We ran PBE+D3(BJ) on tetragonal La3YO4I4 [I4mm] and found that its unit cell volume (24 atoms) is 603.6 Å³.